Computed values

Zn2Sn2SbP3 (space group C2) by r2SCAN+SOC (remark: The undoped crystal's own electrons and holes change the coefficient by 10 μV/K or more up to 10¹⁸ per cm³ at 900 K, and the second set's often at heavier doping and lower temperature too. Those values hang on the gap, and on giving electrons and holes the same relaxation time. r2SCAN usually makes a gap too narrow. HSE06 gives these bands a gap of 1.00 eV) => undoped carriers of each sign (600 K) 1.8e+16 per cm³, undoped carriers of each sign (900 K) 4.3e+17 per cm³
ordered SnSe$_{0.5}$S$_{1.5}$ (space group Cm), T = 600 K by r2SCAN+rVV10 => lattice thermal conductivity within one 100 nm grain (a) 1.3 W/(m K), lattice thermal conductivity within one 100 nm grain (b) 4.0 W/(m K), lattice thermal conductivity within one 100 nm grain (c) 3.9 W/(m K)